- NaLaTe2 in R-3m: r2SCAN directional harmonic mean hole mass ⟨1/mh*⟩⁻¹ 0.886 m_e
- GaAl5P4As2 in Cm, +1% biaxial strain in the (001) plane: r2SCAN directional harmonic mean hole mass ⟨1/mh*⟩⁻¹ 0.370 m_e, strain energy Es 2.061 meV atom⁻¹, mean biaxial stress (tension positive) 1.550 GPa
- B5P2AsBiSb in P1: PBEsol directional harmonic mean hole mass ⟨1/mh*⟩⁻¹ 0.345 m_e, Voigt–Reuss–Hill shear modulus 113.8 GPa, Young's modulus (Voigt–Reuss–Hill average) 264.4 GPa, max. Γ phonon freq. (computed cell) 748.0 1/cm, energy of mixing ΔE_mix (reference states: B5P2AsSb2 and B5P2AsBi2, both in space group P1) 0.261 meV atom⁻¹, Poisson's ratio νH in the Hill approximation 0.161
- MgAgAs-type TiPtGe: rSCAN directional harmonic mean hole mass ⟨1/mh*⟩⁻¹ 0.623 m_e
- AgMnInSe3 in No. 1: HSE06 (remark: doubtful) directional harmonic mean hole mass ⟨1/mh*⟩⁻¹ 0.878 m_e
- CsRbAsBr5 in No. 44: BLYP directional harmonic mean hole mass ⟨1/mh*⟩⁻¹ 3.240 m_e, max. Γ phonon freq. (computed cell) 243.8 1/cm, energy of mixing ΔE_mix (reference states: Cs2AsBr5 and Rb2AsBr5, both in space group I4mm) 2.079 meV atom⁻¹
- RbLiTeBr4Cl2 in No. 5: LDA (remark: doubtful) directional harmonic mean hole mass ⟨1/mh*⟩⁻¹ 5.694 m_e
- YScTl2Se4 in P-1, P-1 order: PBEsol directional harmonic mean hole mass ⟨1/mh*⟩⁻¹ 0.217 m_e, energy relative to the ordered P2/m structure -2.623 meV atom⁻¹
- Sc2MoO6 in I-42m: mTASK directional harmonic mean hole mass ⟨1/mh*⟩⁻¹ 1.944 m_e
- zinc metaborate (ZnB2O4) in No. 87: r²SCAN+D3(BJ) directional harmonic mean hole mass ⟨1/mh*⟩⁻¹ 1.775 m_e
- monoclinic gallium(III) sulfide, under biaxial strain of +1.2% in the (001) plane: r2SCAN (remark: doubtful) directional harmonic mean hole mass ⟨1/mh*⟩⁻¹ 0.932 m_e
- HfSiC2 in No. 26: r2SCAN directional harmonic mean hole mass ⟨1/mh*⟩⁻¹ 0.444 m_e
- Sc4GaN5 in Immm: r2SCAN directional harmonic mean hole mass ⟨1/mh*⟩⁻¹ 0.425 m_e
- TiPd2O6 in No. 162: r2SCAN (remark: doubtful) directional harmonic mean hole mass ⟨1/mh*⟩⁻¹ 1.923 m_e
- BaBi2O4 in No. 166: r²SCAN+D3(BJ) directional harmonic mean hole mass ⟨1/mh*⟩⁻¹ 1.268 m_e
- ScAuO2 in No. 194: LAK directional harmonic mean hole mass ⟨1/mh*⟩⁻¹ 0.629 m_e
- C18H8B2N4O4 in No. 2, at 3 gigapascals: r²SCAN+D3(BJ) (remark: doubtful) directional harmonic mean hole mass ⟨1/mh*⟩⁻¹ 0.875 m_e
- NbSI2 in No. 5: TASK (remark: doubtful) directional harmonic mean hole mass ⟨1/mh*⟩⁻¹ 3.306 m_e
- Na2CaBr4 in No. 139: PBEsol directional harmonic mean hole mass ⟨1/mh*⟩⁻¹ 1.577 m_e
- Mg2Cd2HgTe5 in No. 8, under biaxial strain of +1% in the (001) plane: LDA directional harmonic mean hole mass ⟨1/mh*⟩⁻¹ 0.228 m_e
- BaB2PbO6 in No. 148: r2SCAN directional harmonic mean hole mass ⟨1/mh*⟩⁻¹ 2.789 m_e
- ScGe2TaO8 in I-4m2: r2SCAN directional harmonic mean hole mass ⟨1/mh*⟩⁻¹ 2.745 m_e
- Al2B4As3Sb3 in P3m1: r2SCAN directional harmonic mean hole mass ⟨1/mh*⟩⁻¹ 0.244 m_e
- Ba3CaSe4 in No. 65: PBEsol directional harmonic mean hole mass ⟨1/mh*⟩⁻¹ 0.430 m_e